crystal & symmetry & system & functional & remark & result \\
\hline
MoO$_{3}$-II & - & missing O atom ($\mathrm{V_{O}}$), Wyckoff 2e, x = 0.6, y = 0.25, z = 0.18, equilibrated with the competing phases the compound would decompose into & r²SCAN+rVV10 with HSE06 band edges & further charges may be stable & formation energy at the VBM for charge state +2 -2.89 eV; formation energy at the VBM for charge state +1 -0.85 eV; formation energy at the VBM for charge state 0 1.71 eV \\
triclinic Ag$_{6}$Mo$_{10}$O$_{33}$ & #2 & H interstitial ($\mathrm{H_{i}}$), μ$_{i}$ fixed by the host's decomposition phases & r²SCAN with HSE06 band edges & further charges may be stable & formation energy at the VBM for charge state +1 -1.34 eV; formation energy at the VBM for charge state 0 0.69 eV \\
C18H32CdN6O8 & C2 & Cl on O's site, site 4c at 0.07 0.29 0.31, in equilibrium with the phases into which the crystal would decompose & r²SCAN+rVV10 with HSE06 band edges & - & formation energy at the VBM for charge state +1 -0.17 eV; formation energy at the VBM for charge state 0 2.89 eV; formation energy at the VBM for charge state -1 7.31 eV \\
orthorhombic Mg$_{2}$AsN$_{3}$ & #36 & N-on-As antisite ($\mathrm{N_{As}}$), μ$_{i}$ fixed by the host's decomposition phases & r²SCAN with HSE06 band edges & - & formation energy at the VBM for charge state +4 3.37 eV; formation energy at the VBM for charge state +3 3.41 eV; formation energy at the VBM for charge state +1 4.15 eV; formation energy at the VBM for charge state 0 5.67 eV; formation energy at the VBM for charge state -1 8.71 eV; formation energy at the VBM for charge state -2 12.08 eV \\
clinopyroxene CaZnGe$_{2}$O$_{6}$ & - & Ca-on-Zn antisite ($\mathrm{Ca_{Zn}}$), at the allowed chemical potentials that minimize its formation energy & r²SCAN with HSE06 band edges & - & formation energy at the VBM for charge state 0 0.43 eV \\
2H-SnS$_{2}$ & #164 & Fe incorporated on the Sn sublattice ($\mathrm{Fe_{Sn}}$), at the allowed chemical potentials that minimize its formation energy & r²SCAN+rVV10 with HSE06 band edges & further charges may be stable & formation energy at the VBM for charge state -2 5.00 eV \\
tetragonal Ba$_{13}$Sn$_{8}$Si$_{6}$As$_{22}$ & #121 & K incorporated on the Ba sublattice ($\mathrm{K_{Ba}}$), at (0, 0, 0) on Wyckoff site 2a, growth optimized to form this defect & r²SCAN+rVV10 with HSE06 band edges & - & formation energy at the VBM for charge state 0 0.65 eV; formation energy at the VBM for charge state -1 0.68 eV \\
chalcopyrite MgGeP$_{2}$ & - & missing Mg atom ($\mathrm{V_{Mg}}$), at the allowed chemical potentials that minimize its formation energy & r²SCAN with HSE06 band edges & - & formation energy at the VBM for charge state +4 1.70 eV; formation energy at the VBM for charge state +3 1.71 eV; formation energy at the VBM for charge state +2 1.77 eV; formation energy at the VBM for charge state -1 3.53 eV; formation energy at the VBM for charge state -2 4.50 eV \\
rhombohedral HgGa$_{4}$P$_{4}$Se & #160 & Mg incorporated on the Ga sublattice ($\mathrm{Mg_{Ga}}$), at (0, 0, 0.59) on Wyckoff site 3a, growth optimized to form this defect & r²SCAN with HSE06 band edges & - & formation energy at the VBM for charge state 0 1.57 eV; formation energy at the VBM for charge state -1 1.63 eV \\
AgAl3As2Te2 & P-4m2 & interstitial H, in the growth that favours it most & r²SCAN+rVV10 with HSE06 band edges & - & formation energy at the VBM for charge state +1 1.35 eV; formation energy at the VBM for charge state 0 1.77 eV; formation energy at the VBM for charge state -1 1.97 eV \\
cubic Ag$_{3}$AuSeS & #199 & Ag-on-Au antisite ($\mathrm{Ag_{Au}}$), at the allowed chemical potentials that minimize its formation energy & r²SCAN with HSE06 band edges & - & formation energy at the VBM for charge state 0 0.04 eV \\
monoclinic Sr$_{2}$TiO(PO$_{4}$)$_{2}$ & #9 & Ho incorporated on the Sr sublattice ($\mathrm{Ho_{Sr}}$), at (0, 0.38, 0.5) on Wyckoff site 4a, growth optimized to form this defect & r²SCAN with HSE06 band edges & further charges may be stable & formation energy at the VBM for charge state +1 -2.90 eV; formation energy at the VBM for charge state 0 0.55 eV \\
MgHgCd2S4 & I-42m & Cd on Hg's site, in the growth that favours it most & r²SCAN+rVV10 with HSE06 band edges & - & formation energy at the VBM for charge state 0 -0.10 eV \\
monoclinic Ag$_{2}$CdGeTe$_{3}$Se & #8 & Cr incorporated on the Ge sublattice ($\mathrm{Cr_{Ge}}$), at the allowed chemical potentials that minimize its formation energy & r²SCAN+rVV10 with HSE06 band edges & further charges may be stable & formation energy at the VBM for charge state +1 1.84 eV; formation energy at the VBM for charge state 0 1.53 eV; formation energy at the VBM for charge state -1 2.11 eV; formation energy at the VBM for charge state -2 3.22 eV \\
bixbyite Y$_{2}$O$_{3}$ & - & Pd interstitial ($\mathrm{Pd_{i}}$), at the allowed chemical potentials that minimize its formation energy & r²SCAN with HSE06 band edges & further charges may be stable & formation energy at the VBM for charge state +4 -3.23 eV; formation energy at the VBM for charge state +3 -2.43 eV; formation energy at the VBM for charge state +2 -1.14 eV; formation energy at the VBM for charge state +1 0.90 eV; formation energy at the VBM for charge state 0 3.77 eV; formation energy at the VBM for charge state -1 9.04 eV \\
orthorhombic CaLu$_{2}$O$_{4}$ & #62 & La incorporated on the Ca sublattice ($\mathrm{La_{Ca}}$), at the allowed chemical potentials that minimize its formation energy & r²SCAN with HSE06 band edges & further charges may be stable & formation energy at the VBM for charge state +1 -4.25 eV \\